Simulation summary

With DFT (r2SCAN), we obtain for Sc3Ru2Ga [P4/mmm] a unit cell volume of 102.8 Å³ and a number of formula units Z of 1.
Calculations on CaBi6O4(PO4)4 [P-1] with DFT (r2SCAN) yield a conventional cell volume (Z = 1) of 419.1 Å³ and a volume per atom of 13.52 Å³.
Calculations on SrSnF6 [P312] with SevenNet-l3i5+D3(BJ) (machine-learned potential) yield a unit cell volume (8 atoms) of 138.4 Å³.
With r²SCAN+rVV10, we obtain for Rb3VSe4 [Pnma] a unit-cell volume (32 atoms) of 1061 Å³.
With DFT (r2SCAN), we obtain for CdInPS [Pmn2_1] a unit-cell volume (8 atoms) of 204.7 Å³.
With r²SCAN+rVV10, we obtain for YbPb2P2 [R-3m] a unit cell volume (hexagonal axes, Z = 3) of 394.3 Å³.
With DFT (r2SCAN), we obtain for DyHg2 [P6/mmm] a unit cell volume of 70.71 Å³ and a number of atoms in the cell of 3.
With r²SCAN+rVV10, we obtain for CuGe2N3 [Cmc21] a cell volume V (Z = 4) of 266.9 Å³ and a volume per atom of 11.12 Å³.
With DFT (PBE), we obtain for ordered In0.5Ga0.5S [P4/mmm] a unit cell volume of 83.50 Å³ and a number of atoms in the cell of 4.
Calculations on C15Bi2O15W3 [P-1] with DFT-LDA yield a unit-cell volume of 1049 Å³ and a number of formula units Z of 2.
Calculations on MgNiPb2 [Cmcm] with DFT (r2SCAN) yield a unit cell volume of 355.0 Å³ and a number of atoms in the cell of 16.
Calculations on molybdenum monocarbide [P3m1] with DFT-LDA yield a unit cell volume of 228.9 Å³, a number of atoms in the cell of 20 and a volume per atom of 11.44 Å³.
Calculations on Ho2Ru3Ga9 [Cmcm] with DFT (r2SCAN) yield a volume of the conventional unit cell (Z = 4) of 921.8 Å³.
Calculations on YInF6 [Fm-3m] with SevenNet-0 (machine-learned potential) yield a cell volume V of 630.1 Å³ and a number of formula units Z of 4.
With GFN1-xTB (tight binding), we obtain for Rh7Cd [Fm-3m] a unit-cell volume of 459.1 Å³ and a number of formula units Z of 4.
Calculations on Sr2Ni2Ru2Si3Ge [C2] with PET-OMat-S (machine-learned potential) yield a volume of the conventional unit cell of 357.7 Å³ and a number of atoms in the cell of 20.
With DFT (r2SCAN), we obtain for Ti6TaMoGe4 [C2/m] a unit-cell volume (24 atoms) of 377.8 Å³ and a volume per atom of 15.74 Å³.
Calculations on hexagonal cadmium selenide with vdW-DF2 yield a conventional cell volume (4 atoms) of 126.2 Å³ and a volume per atom of 31.56 Å³.
Calculations on strontium pyroantimonate [C2/m] with DFT (PBEsol) yield a volume of the unit cell (Z = 2) of 395.0 Å³ and a volume per atom of 17.96 Å³.
Calculations on Li2NaCrF6 [Fm-3m] with DFT (PBE) yield a unit-cell volume (40 atoms) of 536.9 Å³.
Calculations on Li2Al2SSe3 [C2] with r²SCAN+rVV10+SOC yield a unit cell volume of 352.1 Å³ and a number of formula units Z of 2.
Calculations on TaTiIr2 [P4/mmm] with optB88-vdW yield a unit cell volume of 62.32 Å³ and a number of formula units Z of 1.
Calculations on Ca2Pt4GaSi3 [P-4m2] with DFT (r2SCAN) yield a cell volume of 176.7 Å³, a number of formula units Z of 1 and a volume per atom of 17.67 Å³.
Calculations on La3Co [Immm] with r²SCAN+rVV10 yield a volume of the conventional unit cell of 252.3 Å³, a number of atoms in the cell of 8 and a volume per atom of 31.54 Å³.
Calculations on SrPt2O6 [P-31m] with DFT (PBEsol) yield a cell volume V (Z = 1) of 125.8 Å³ and a volume per atom of 13.98 Å³.
With hybrid DFT (HSE06), we obtain for LaFe2Ge [R-3m] a volume of the conventional unit cell (hexagonal axes, Z = 3) of 248.7 Å³.
With MACE-MPA-0 (machine-learned potential), we obtain for ScNbN2Br2 [P-6m2] a unit cell volume (Z = 1) of 112.7 Å³.
Calculations on Ga4BNP4 [Cm] with MACE-MPA-0 (machine-learned potential) yield a conventional cell volume (20 atoms) of 338.7 Å³.
With r²SCAN+U, we obtain for BaFe2Nb2(PO4)6 [R3] a cell volume V (hexagonal axes, 105 atoms) of 1435 Å³ and a volume per atom of 13.67 Å³.
With DFT (r2SCAN), we obtain for Sr8Y3Cu8ZrNb4O32 [Cm] a volume of the unit cell of 1384 Å³ and a number of atoms in the cell of 112.
With DFT (r2SCAN), we obtain for TlIn2AlF6 [P-1] a unit cell volume (Z = 1) of 169.0 Å³.
With DFT (PBEsol), we obtain for CoMn2TaO6 [P1] a unit cell volume of 105.6 Å³ and a number of atoms in the cell of 10.